[r2SCAN meta-GGA] TaAgRb2S4(010) surface (space group Fddd), slab thickness = 13.5 Å: surface energy per unit area = 0.23 J m-2
[r2SCAN meta-GGA] Nb3Ta3Ti (space group P2_1/m): electric field gradient Vzz at Ti = 0.81 ×10²¹ V/m², quadrupole asymmetry parameter for titanium = 0.84, absolute value of the nuclear quadrupole coupling constant of titanium = 4.86 MHz, highest pure quadrupole resonance frequency of titanium = 0.963 MHz
[DSH] hexagonal lanthana: theoretical minimum vertical band gap = 6.494 eV [lab value: La2O3 (C-form, Ia-3): optical gap 5.6 eV (film, onset of strong absorption, UV absorption edge)]
[r2SCAN+rVV10] Mn3MgSe4 (space group Pmn2_1), T = 300 K: κ_lat = 7.6 W/mK, lattice thermal conductivity without isotope scattering = 7.8 W/mK, polycrystalline lattice thermal conductivity (100 nm grain size) = 3.8 W/mK, thermal diffusivity of the lattice = 4.9 mm²/s, isochoric volumetric heat capacity = 1.55 MJ/(m³ K), mode-heat-capacity-weighted average anharmonic linewidth as a percentage of frequency = 1.5
[r2SCAN+rVV10] CdV2Cl6 (space group C2/m) (remark: not the ground state): maximum atom-resolved spin moment = 2.619 Bohr magnetons
[DFT-LDA] CdFe3 (space group Pm-3n): net spin moment = 1.72 Bohr magnetons per atom
[ωB97X] cubic double perovskite strontium aluminum tantalate, ε = +2.4% along [001], all other strain components zero: theoretical minimum vertical band gap = 10.30 eV, strain energy Es = 5.563 meV per atom, tension-positive uniaxial stress = 6.334 GPa
[r2SCAN meta-GGA] ordered GaP0.75As0.25 (space group P-43m): lowest ω_opt(Γ) (< 0 if imaginary) = 101.6 cm^-1, direction-averaged lattice contribution to the thermal conductivity at 300 K = 50.61 W/mK, isotopically pure lattice thermal conductivity κ_pure at 300 K, averaged over x, y and z = 52.74 W/mK
[r2SCAN meta-GGA] calcium tellurate (space group Pbcn): shear modulus G = 44 GPa, Young's modulus = 115 GPa
[r2SCAN+rVV10] CsGeIBr2 (space group P4/mmm): average volume per atom = 35.6 Å³/atom
[r2SCAN+rVV10] Fm-3m VN(100) on P63/mmc V2AlC(0001): work of separation W_sep = 4.04 J m-2, minimum distance across the interface d_min = 1.99 Å, work function of VN minus that of V2AlC = -1.17 eV
[vdW-DF3-opt1] LiC2O2 (space group C2/m): lowest ω_opt(Γ) (< 0 if imaginary) = 88.87 cm^-1
[r2SCAN meta-GGA] AgSiBO4 (space group I-4), T = 600 K: median mean free path (MFP) of heat-conducting phonons = 2.7 nm, median heat-carrier speed = 3.2 km/s, thermal-conductivity-weighted median phonon lifetime = 0.90 ps
[r2SCAN+rVV10] La8SiBi3Te4 (space group R-3m): ρλ along the worst axis = 26.7 ×10⁻¹⁶ Ω m²
[r2SCAN meta-GGA] SrPdZn (space group Pnma): bulk modulus K = 59 GPa
[r2SCAN meta-GGA] La2MgIn9 (space group P4/mmm): shear modulus G = 23.8 GPa, Young's modulus = 61.8 GPa, Poisson's coefficient ν = 0.30, D_calc = 7.07 g cm⁻³, B = 51.5 GPa, A^U = 0.65
[HSE06 with spin–orbit coupling] NaGe2N3 (space group Cmc2_1), valence-band holes: (S²σ/τ)_max at T = 300 K = 29 ×10¹⁰ W/(m K² s), (S²σ/τ)_max at T = 600 K = 45 ×10¹⁰ W/(m K² s), (S²σ/τ)_max at T = 900 K = 47 ×10¹⁰ W/(m K² s)
[r2SCAN+rVV10] glassy Hf28.8Ba6.8O64.4 (remark: a learned potential made the glass): material density = 8.373 g cm⁻³, Young's modulus = 111.652 GPa, average cation CN = 6.521, mean bond length = 2.268 Å, energy of formation ΔEf = -3.664 eV atom⁻¹
[r2SCAN meta-GGA] WTaY5O12 (space group P-1): bulk modulus K = 168 GPa
[r2SCAN meta-GGA] crystalline AlRu/amorphous ZrO2 stack, with 2 interfacial O atoms per nm² (remark: a learned potential made the glass): vacuum work function of the electrode cleaved from the insulator = 4.892 eV, unrelaxed W_sep = 2.829 J m-2
[HSE06 with spin–orbit coupling] Pd2Ni2Ti2HfAs4 (space group Pm): thermopower S (undoped, best-conducting direction, 300 K) = -12 μV K⁻¹, thermopower S (undoped, best-conducting direction, 600 K) = 11 μV K⁻¹, thermopower S (undoped, best-conducting direction, 900 K) = 32 μV K⁻¹, S (undoped, second-best conducting axis, 300 K) = -14 μV K⁻¹, S (undoped, second-best conducting axis, 600 K) = -38 μV K⁻¹, S (undoped, second-best conducting axis, 900 K) = -47 μV K⁻¹
[r2SCAN+rVV10] Ni3Cs2Te4 (space group Fmmm): average volume per atom = 30.6 Å³/atom
[r2SCAN with HSE06 band edges] HgCd2O3 (space group R-3m), interstitial Hg, in equilibrium with the phases into which the crystal would decompose (remark: further charges may be stable): formation energy (charge +1, Fermi level at VBM) = 2.17 eV, formation energy (charge 0, Fermi level at VBM) = 3.23 eV
[r2SCAN meta-GGA] glassy Al2O3, H interstitial (H(i)), site-averaged, EF at the VBM, chemical potential referenced to molecular H2 (remark: the same calculation in HSE06 failed its lab check; a learned potential made the glass): formation energy of the +1 charge state = -2.17 eV, formation energy of the 0 charge state = 2.27 eV, formation energy of the -1 charge state = 3.72 eV
[r2SCAN meta-GGA] SrHf(AsO4)2 (space group P-3): electric field gradient Vzz at Sr = -5.72 ×10²¹ V/m², quadrupole asymmetry parameter for strontium = 0.00, absolute value of the nuclear quadrupole coupling constant of strontium = 42.2 MHz, highest pure quadrupole resonance frequency of strontium = 7.03 MHz, electric field gradient Vzz at Hf = -12.6 ×10²¹ V/m², quadrupole asymmetry parameter for hafnium = 0.00
[r2SCAN+rVV10] LaSb5O12 (10-11) covered by BaNiF6 (11-20): work of separation W_sep = 0.654 J m-2, minimum distance across the interface d_min = 1.85 Å, interface dipole potential = 0.980 eV
[DFT-LDA] Na3ClBr2 (space group P-3m1): bulk modulus K = 28 GPa
[r2SCAN meta-GGA] ZrNb3S5Te3 (space group P3m1) (remark: doubtful: it includes the strain energy of another functional's geometry): heat of formation = -1.03 eV atom⁻¹
[r2SCAN+rVV10] P41212 Ti5Si4(101) on P6422 TaSi2(10-10): work of separation W_sep = 3.60 J m-2, minimum distance across the interface d_min = 2.36 Å, work function of Ti5Si4 minus that of TaSi2 = 0.639 eV
[r2SCAN meta-GGA] MnBi2Cs2S5 (space group Pnma): T_ord (mean field) = 231 K, Weiss temperature θW = -230 K, total magnon bandwidth W_mag = 24 meV, speed of the fastest magnons = 14 km/s
[r2SCAN meta-GGA] ordered Zr0.5Ti1.5Pd (space group P4mm): ε′(633 nm) = -7.9, imaginary part of the dielectric function at 633 nm = 32
[HSE06 hybrid DFT] bixbyite indium(III) oxide, C substituting for O adjacent to Zn substituting for In (C(O)–Zn(In)): spin magnetic moment in the +3 charge state = 0 Bohr magnetons